Within PBE0, t-ZrO2 is found to have a unit-cell volume of 67.02 Å³, a number of formula units Z of 2 and a volume per atom of 11.17 Å³.
rhombohedral KLaO2 (space group R-3m) was studied in DFT-HSE06, where its unit-cell volume (hexagonal axes, 12 atoms) equals 223.1 Å³.
Within DFT-r2SCAN, AlZr2SiTe2 (space group P-4m2) is found to have a unit-cell volume of 139.3 Å³ and a number of formula units Z of 1.
cubic BaMg3Te4 (space group Pm-3m) was studied in DFT-HSE06, where its unit-cell volume equals 253.2 Å³, its number of formula units Z equals 1 and its volume per atom equals 31.65 Å³.
Within DFT-r2SCAN, triclinic Ru2AgGe (space group P1) is found to have a unit-cell volume (80 atoms) of 1198 Å³ and a volume per atom of 14.97 Å³.
Within DFT (LDA), rhombohedral CdBi2S4 (space group R-3m) is found to have a unit-cell volume (hexagonal axes, 21 atoms) of 478.2 Å³.
monoclinic In2GaAlSe6 (space group Cm) was studied in MACE-MPA-0 (machine-learned potential), where its unit-cell volume (20 atoms) equals 591.9 Å³.
hexagonal BaAu3Ni2 (space group P6/mmm) was studied in SevenNet-0 (machine-learned potential), where its unit-cell volume (6 atoms) equals 117.0 Å³ and its volume per atom equals 19.49 Å³.
hexagonal SnMo3S3 (space group P63/m) was studied in r²SCAN+rVV10, where its unit-cell volume (14 atoms) equals 258.3 Å³.
Sc6Te3S2 (space group C2) was studied in DFT-HSE06, where its unit-cell volume (22 atoms) equals 509.0 Å³.
monoclinic BaHg8 (space group C2/m) was studied in DFT-r2SCAN, where its unit-cell volume equals 510.5 Å³ and its number of formula units Z equals 2.
Within DFT-r2SCAN, La2Y2Sn2O (space group I4/mmm) is found to have a unit-cell volume of 379.8 Å³ and a number of formula units Z of 2.
Within mBEEF, Ta2Nb3 (space group I4/mmm) is found to have a unit-cell volume of 174.3 Å³, a number of formula units Z of 2 and a volume per atom of 17.43 Å³.
orthorhombic Ba5As9 (space group Fdd2) was studied in r²SCAN+rVV10, where its unit-cell volume (112 atoms) equals 3387 Å³ and its volume per atom equals 30.24 Å³.
Within r²SCAN+U, cubic Cs2ZnMnF6 (space group Fm-3m) is found to have a unit-cell volume (Z = 4) of 623.6 Å³ and a volume per atom of 15.59 Å³.
WAlN2 (space group Cm) was studied in PET-OMat-S (machine-learned potential), where its unit-cell volume equals 232.1 Å³ and its number of formula units Z equals 6.
monoclinic Y2Co2B2C (space group C2/m) was studied in DFT-r2SCAN, where its unit-cell volume (Z = 2) equals 183.1 Å³ and its volume per atom equals 13.08 Å³.
Within DFT-r2SCAN, hexagonal LaNi2H6 (space group P6/mmm) is found to have a unit-cell volume (Z = 1) of 75.24 Å³.
tetragonal HfMoSe4 (space group P-4m2) was studied in PET-OMat-S (machine-learned potential) (remark: doubtful), where its unit-cell volume (Z = 1) equals 133.4 Å³.
Sr2LuFeO6 (space group Fm-3m) was studied in DFT-r2SCAN (remark: not the ground state), where its unit-cell volume equals 503.1 Å³, its number of formula units Z equals 4 and its volume per atom equals 12.58 Å³.
Within PET-OMat-S (machine-learned potential), LaRhGe3 (space group I4mm) is found to have a unit-cell volume of 202.7 Å³ and a number of atoms in the cell of 10.
Within DFT-r2SCAN, Ho2PdO4 (space group Cmce) is found to have a unit-cell volume (Z = 4) of 361.8 Å³.
orthorhombic In4GaAsSb4 (space group Imm2) was studied in DFT-r2SCAN, where its unit-cell volume (20 atoms) equals 650.7 Å³.
rhombohedral K4Ho3BiTe8 (space group R-3m) was studied in r²SCAN+rVV10, where its unit-cell volume (hexagonal axes, 48 atoms) equals 1680 Å³.
Within DFT-PBEsol, TiPtNi2Si4 (space group Pm) is found to have a unit-cell volume of 108.4 Å³ and a number of atoms in the cell of 8.
tetragonal Nb4Ru4CN3 (space group I4mm) was studied in PET-OMat-S (machine-learned potential), where its unit-cell volume equals 295.2 Å³, its number of formula units Z equals 2 and its volume per atom equals 12.30 Å³.
Within SevenNet-l3i5 (machine-learned potential), tetragonal PdPtGeSi (space group P4mm) (remark: doubtful: it relaxed to a cell whose proportions differ from the given one's by over 8%) is found to have a unit-cell volume (4 atoms) of 62.42 Å³ and a volume per atom of 15.60 Å³.
Within vdW-DF2, hexagonal Zr3Ti3CoSe2 (space group P-62m) is found to have a unit-cell volume of 168.2 Å³ and a number of atoms in the cell of 9.
Within DFT-PBEsol, monoclinic Sr2Hg2As3 (space group C2/m) is found to have a unit-cell volume of 722.6 Å³ and a number of atoms in the cell of 28.
CBrF3 (space group P21/c) was studied in r²SCAN+rVV10, where its unit-cell volume (20 atoms) equals 335.2 Å³ and its volume per atom equals 16.76 Å³.
monoclinic KNa2POS3 (space group Cm) was studied in DFT-PBEsol, where its unit-cell volume (Z = 2) equals 347.3 Å³.
monoclinic Ca2Ru3O8 (space group C2/m) was studied in DFT-r2SCAN, where its unit-cell volume (Z = 2) equals 332.5 Å³.